First-principles data

Compound; Space group; Case; measured; Functional; Remark; Result
orthorhombic Ca6PtAg; #38; +2.25% uniaxial strain along [010]; -; PBEsol; -; lowest zone-center optical phonon frequency (negative if imaginary) 55.93 cm^-1
rhombohedral Ba2CuZn; #160; -; -; r²SCAN+D3(BJ); -; lowest zone-center optical phonon frequency (negative if imaginary) 36.50 cm^-1
tetragonal BaFeRhP2; #119; -; -; MACE-MPA-0 (machine-learned potential); -; lowest zone-center optical phonon frequency (negative if imaginary) 82.30 cm^-1
LaCu4In; F-43m; +1% biaxial strain in the (001) plane; -; PET-OMat-S (machine-learned potential); -; lowest zone-center optical phonon frequency (negative if imaginary) 96.92 cm^-1
monoclinic InAl3Sb2As2; #8; -1.6% biaxial strain in the (010) plane; -; PBEsol; -; lowest zone-center optical phonon frequency (negative if imaginary) 32.33 cm^-1
tetragonal Nb7Au; #123; at 16 GPa; -; HSE06; -; lowest zone-center optical phonon frequency (negative if imaginary) 106.4 cm^-1
orthorhombic MgZn3STe3; #38; -; -; r2SCAN; -; lowest zone-center optical phonon frequency (negative if imaginary) 41.90 cm^-1
orthorhombic Ba2Ta2O7; #74; +2.4% shear strain between [001] and [010]; -; PBEsol; -; "lowest zone-center optical phonon frequency (negative if imaginary) -32.61 cm^-1; one-third of the trace of the high-frequency dielectric tensor 4.999; static refractive index n(0) averaged over directions 2.236"
alpha-GeTe; #160; -0.8% biaxial strain in the (10-10) plane; unstrained GeTe (R3m): thermal conductivity = 4.4 W/(m K), thermal conductivity = 3 W/(m K) (300 K, lattice part); r2SCAN; -; "lowest zone-center optical phonon frequency (negative if imaginary) 96.86 cm^-1; average lattice thermal conductivity at room temperature 3.489 W m⁻¹ K⁻¹; lattice thermal conductivity perpendicular to the c axis at room temperature 4.177 W m⁻¹ K⁻¹; lattice thermal conductivity in the c direction at room temperature 2.112 W m⁻¹ K⁻¹; isotropic average of the lattice thermal conductivity tensor at room temperature in the absence of isotopic disorder 3.585 W m⁻¹ K⁻¹"
orthorhombic SrZn2O3; #71; -; -; PBEsol; -; "lowest zone-center optical phonon frequency (negative if imaginary) 83.11 cm^-1; one-third of the trace of the high-frequency dielectric tensor 4.639; static refractive index n(0) averaged over directions 2.154"
hexagonal HfZr; #187; +2% biaxial strain in the (0001) plane; -; SevenNet-l3i5 (machine-learned potential); -; lowest zone-center optical phonon frequency (negative if imaginary) 72.31 cm^-1
orthorhombic WIn2BiO8; #65; -; -; HSE06; -; lowest zone-center optical phonon frequency (negative if imaginary) 46.17 cm^-1
tetragonal La2Zn2PSbO2; #99; -1.5% uniaxial strain along [100]; -; PET-OMAD-S (machine-learned potential); -; lowest zone-center optical phonon frequency (negative if imaginary) 50.63 cm^-1
tetragonal CoSn2; #140; -; -; PBEsol; -; lowest zone-center optical phonon frequency (negative if imaginary) 104.1 cm^-1
SrIn2SnO6; R3; on the lattice of CaIn2SnO6; -; r2SCAN; -; "lowest zone-center optical phonon frequency (negative if imaginary) 123.7 cm^-1; one-third of the trace of the high-frequency dielectric tensor 4.006; static refractive index n(0) averaged over directions 2.002; birefringence n∥ − n⊥ relative to the optic axis -0.044"
InAu2AsS4; P1; -; -; r2SCAN; -; "lowest zone-center optical phonon frequency (negative if imaginary) 30.15 cm^-1; static refractive index n(0) averaged over directions 2.569"
hexagonal PdAgN2; #194; -; -; MACE-MPA-0 (machine-learned potential); -; lowest zone-center optical phonon frequency (negative if imaginary) 46.09 cm^-1
rhombohedral PtF3; #167; -; -; MACE-MPA-0 (machine-learned potential); doubtful: it relaxed to a cell whose proportions differ from the given one's by over 8%; lowest zone-center optical phonon frequency (negative if imaginary) 109.9 cm^-1
cubic Fe2NiSn; #216; -; -; HSE06; -; lowest zone-center optical phonon frequency (negative if imaginary) 182.4 cm^-1
orthorhombic RuNiGaAl; #47; -; -; BEEF-vdW; -; lowest zone-center optical phonon frequency (negative if imaginary) 123.2 cm^-1
CaFe2Al3; P4/mmm; on the lattice of CaRu2Al3; -; HISS; -; lowest zone-center optical phonon frequency (negative if imaginary) 125.3 cm^-1
rhombohedral Ir4P4Te3S; #146; -; -; HSE06; -; lowest zone-center optical phonon frequency (negative if imaginary) 110.3 cm^-1
HfMoGe; Pnma; +4.5% biaxial strain in the (100) plane; -; PBEsol; -; lowest zone-center optical phonon frequency (negative if imaginary) 70.81 cm^-1
tetragonal GaAsS4; #82; -; -; r²SCAN+D4; -; "lowest zone-center optical phonon frequency (negative if imaginary) 96.13 cm^-1; one-third of the trace of the high-frequency dielectric tensor 5.600; static refractive index n(0) averaged over directions 2.366; birefringence n∥ − n⊥ relative to the optic axis 0.072"